Simulation summary

Task: estimate the r2SCAN+rVV10 result for FeIn3Al8Sb12 (space group P1).
Answer: unit cell volume (24 atoms) 727.0 Å³

Task: estimate the PET-MAD-S 1.6 (machine-learned potential) result for Pb2ZnS2Se (space group P3m1).
Answer: unit cell volume (Z = 1) 145.5 Å³

Q: What does PET-OMat-S (machine-learned potential) give for Sc2Co4BCSi2 (space group Amm2)?
A: The unit cell volume (20 atoms) is 230.8 Å³.

Task: estimate the r2SCAN result for MoTcAlB2 (space group Cmcm).
Answer: unit cell volume 214.8 Å³ and number of atoms in the cell 20